Task: estimate the SevenNet-0 (machine-learned potential) result for ordered SnS₁.₅Se₀.₅ (No. 156) (remark: doubtful: it includes the strain energy of another functional's geometry).
Answer: energy of formation -0.18 eV per atom

Q: What does r²SCAN give for Au₂Pd₃Ba (No. 191)?
A: The unscreened plasma energy of free electrons is 3.80 eV, the least unscreened plasma energy over polarisations is 2.91 eV, the lowest plasmon is 4.98 eV, the width of clear window above plasmon is 0.00 eV, the sunlight absorbed by an opaque piece is 47 % and the daylight through a 10 nm film is 26 %.

Task: estimate the r²SCAN result for Fe2CoPd9 (P4/mmm).
Answer: nearest neighbours (Fe–Pd) 2.71 Å, nearest neighbours (Co–Pd) 2.72 Å and nearest neighbours (Pd–Pd) 2.72 Å

Q: What does HSE06 give for HfRb₂Br₄F₂ (No. 12)?
A: The calculated band gap is 4.43 eV.

Q: What does r2SCAN shifted to the HSE06 gap with spin–orbit coupling give for AuAsF₆ (No. 216)?
A: The direct absorption at 589 nm is 0.00 per μm and the efficiency of an ideal solar cell 0.5 μm thick by direct absorption is 2.3 %.

Q: What does PBEsol give for InNiPdCd (No. 216)?
A: The density of states within about 0.2 eV of the Fermi level is 0.469 states/eV per atom, the mean Fermi velocity is 7.694 10⁵ m/s, the shear modulus (Hill average) is 28.63 GPa, the Young's modulus (Hill average) is 80.32 GPa, the elastic constant C11 is 145.9 GPa and the elastic constant C12 is 134.1 GPa.

Q: What does r2SCAN+U give for NpCoSrO₅ (No. 15)?
A: The electron mass (at 2° from c) is 1.1 m_e, the electron mass (along b) is 6.1 m_e and the electron mass (at 2° from the normal to the bc plane) is 11 m_e.

Q: What does PBEsol give for NbCo4Ag (F-43m)?
A: The lowest optical phonon at the zone centre (negative if imaginary) is 135.4 cm⁻¹.